Computed values

| compound | space group | theory | result |
|---|---|---|---|
| Ca₃Rh₄Sb₄ | Immm, no. 71 | r2SCAN | average partial charge on calcium by Bader partitioning 1.37 e; average partial charge on rhodium by Bader partitioning -0.66 e; average partial charge on antimony by Bader partitioning -0.37 e |
| calcium pyroantimonate | Fd3̄m, no. 227 | r2SCAN | average partial charge on calcium by Bader partitioning 1.60 e; average partial charge on antimony by Bader partitioning 3.13 e; average partial charge on oxygen by Bader partitioning -1.35 e |
| Hf8C2N3 | C2/m | r2SCAN | average partial charge on hafnium by Bader partitioning 1.32 e; average partial charge on carbon by Bader partitioning -2.31 e; average partial charge on nitrogen by Bader partitioning -1.98 e |
| SrPtZn₂ | R3m, no. 160 | r2SCAN | average partial charge on strontium by Bader partitioning 1.39 e; average partial charge on platinum by Bader partitioning -1.49 e; average partial charge on zinc by Bader partitioning 0.05 e |